Simulation summary

- orthorhombic ZrCuKS3 (Cmcm), Zr vacancy (V_{Zr}), growth conditions giving the lowest defect formation energy: r2SCAN with HSE06 band edges formation energy E_f of the defect with charge 0 for a Fermi level at the top of the valence band 1.85 eV, formation energy E_f of the defect with charge -4 for a Fermi level at the top of the valence band 4.61 eV
- Ag2MgSiS4 (I-4), Al on Mg's site, in the growth that favours it most: r2SCAN with HSE06 band edges (remark: further charges may be stable) formation energy E_f of the defect with charge +1 for a Fermi level at the top of the valence band -0.83 eV, formation energy E_f of the defect with charge -1 for a Fermi level at the top of the valence band 4.91 eV